r2SCAN shifted to the HSE06 gap run on AcSbO2Se [Cmcm, no. 63] finished: long-wavelength refractive index = 2.50, electronic contribution to the dielectric constant = 6.23, index of refraction at 589 nm = 2.64, birefringence Δn at long wavelengths = 0.134, optical anisotropy Δn (589 nm) = 0.164, Abbe number (ν_d) = 14
r2SCAN+rVV10 shifted to the HSE06 gap run on C12H13BrO3 [P21] finished: long-wavelength refractive index = 1.73, electronic contribution to the dielectric constant = 3.01, index of refraction at 589 nm = 1.77, birefringence Δn at long wavelengths = 0.065, optical anisotropy Δn (589 nm) = 0.073, Abbe number (ν_d) = 32
r2SCAN+U shifted to the HSE06 gap run on CrTlRb2F6 [Fm-3m, no. 225] finished: long-wavelength refractive index = 1.59, electronic contribution to the dielectric constant = 2.51, index of refraction at 589 nm = 1.61, Abbe number (ν_d) = 42, photon energy at which the direct absorption coefficient reaches 1 μm⁻¹ = 6.09 eV, calculated absorption edge offset above E_g = 0.50 eV
r2SCAN shifted to the HSE06 gap run on Al4SrS7 [Pmn2_1, no. 31] finished: long-wavelength refractive index = 2.12, electronic contribution to the dielectric constant = 4.48, index of refraction at 589 nm = 2.18, birefringence Δn at long wavelengths = 0.025, optical anisotropy Δn (589 nm) = 0.028, Abbe number (ν_d) = 24
r2SCAN shifted to the HSE06 gap run on Zn4Y8Ba5O21 [I4/m, no. 87] finished: long-wavelength refractive index = 1.97, electronic contribution to the dielectric constant = 3.89, index of refraction at 589 nm = 2.01, birefringence Δn at long wavelengths = 0.011, optical anisotropy Δn (589 nm) = 0.012, Abbe number (ν_d) = 42
r2SCAN+rVV10 shifted to the HSE06 gap run on RaPoO3 [P2_1/m, no. 11] finished: long-wavelength refractive index = 2.10, electronic contribution to the dielectric constant = 4.40, index of refraction at 589 nm = 2.18, birefringence Δn at long wavelengths = 0.265, optical anisotropy Δn (589 nm) = 0.341, Abbe number (ν_d) = 15
r2SCAN+U shifted to the HSE06 gap run on Ce2NBr3 [I4_1/a, no. 88] finished: long-wavelength refractive index = 2.00, electronic contribution to the dielectric constant = 4.00, index of refraction at 589 nm = 2.04, birefringence Δn at long wavelengths = 0.034, optical anisotropy Δn (589 nm) = 0.038, Abbe number (ν_d) = 32
r2SCAN shifted to the HSE06 gap run on Rb3Ca2PaO6 [C2/m] finished: long-wavelength refractive index = 1.79, electronic contribution to the dielectric constant = 3.19, index of refraction at 589 nm = 1.81, birefringence Δn at long wavelengths = 0.039, optical anisotropy Δn (589 nm) = 0.041, Abbe number (ν_d) = 46
r2SCAN+rVV10 shifted to the HSE06 gap run on BaNaSbSe3 [P2_1/c, no. 14] finished: long-wavelength refractive index = 2.51, electronic contribution to the dielectric constant = 6.31, index of refraction at 589 nm = 2.83, birefringence Δn at long wavelengths = 0.227, optical anisotropy Δn (589 nm) = 0.400, photon energy at which the direct absorption coefficient reaches 1 μm⁻¹ = 2.29 eV
r2SCAN+rVV10 shifted to the HSE06 gap run on CuSr2O2Br2 [I4/mmm, no. 139] finished: long-wavelength refractive index = 2.01, electronic contribution to the dielectric constant = 4.03, index of refraction at 589 nm = 2.10, birefringence Δn at long wavelengths = 0.227, optical anisotropy Δn (589 nm) = 0.327, Abbe number (ν_d) = 11
r2SCAN shifted to the HSE06 gap + SOC run on TlPbLaBr6 [P-31c] finished: long-wavelength refractive index = 1.97, electronic contribution to the dielectric constant = 3.90, index of refraction at 589 nm = 2.05, birefringence Δn at long wavelengths = 0.047, optical anisotropy Δn (589 nm) = 0.054, Abbe number (ν_d) = 17
r2SCAN+rVV10 shifted to the HSE06 gap run on C13H12Cl2N4OS [P-1] finished: long-wavelength refractive index = 1.81, electronic contribution to the dielectric constant = 3.28, index of refraction at 589 nm = 1.86, birefringence Δn at long wavelengths = 0.357, optical anisotropy Δn (589 nm) = 0.410, Abbe number (ν_d) = 22
r2SCAN shifted to the HSE06 gap + SOC run on Ba3BiB3O9 [R-3, no. 148] finished: long-wavelength refractive index = 1.89, electronic contribution to the dielectric constant = 3.58, index of refraction at 589 nm = 1.94, birefringence Δn at long wavelengths = 0.038, optical anisotropy Δn (589 nm) = 0.047, Abbe number (ν_d) = 26
r2SCAN+U shifted to the HSE06 gap run on BaMoF5 [C2/c] finished: long-wavelength refractive index = 1.51, electronic contribution to the dielectric constant = 2.28, index of refraction at 589 nm = 1.52, birefringence Δn at long wavelengths = 0.026, optical anisotropy Δn (589 nm) = 0.027, Abbe number (ν_d) = 55
r2SCAN shifted to the HSE06 gap run on MgZrS3 [P21/m] finished: long-wavelength refractive index = 2.65, electronic contribution to the dielectric constant = 7.03, index of refraction at 589 nm = 3.03, birefringence Δn at long wavelengths = 0.285, optical anisotropy Δn (589 nm) = 0.425, photon energy at which the direct absorption coefficient reaches 1 μm⁻¹ = 2.27 eV
r2SCAN+rVV10 shifted to the HSE06 gap run on HfHSeBr [R3m] finished: long-wavelength refractive index = 2.66, electronic contribution to the dielectric constant = 7.05, index of refraction at 589 nm = 2.86, birefringence Δn at long wavelengths = 0.208, optical anisotropy Δn (589 nm) = 0.303, Abbe number (ν_d) = 9.2